| formula | symmetry | theory | result | lab value |
|---|---|---|---|---|
| Ca2AgTaO6 | P21/m, monoclinic | fully quasi-harmonic phonons in HSE06 (with r2SCAN's k-mesh correction) | mean linear thermal expansivity at T = 300 K from fully quasi-harmonic HSE06 phonons 8.0 10⁻⁶/K | - |
| orthorhombic GdScO3 | - | hybrid DFT (HSE06) | mean linear thermal expansivity at T = 300 K from fully quasi-harmonic HSE06 phonons 8.0 10⁻⁶/K; fraction of the positive contribution to thermal expansion canceled by modes with negative Grüneisen parameters at 300 K (HSE06) 0.00 % | linear thermal expansion coefficient = 10.9 10⁻⁶/K (orthorhombic perovskite, single crystal) |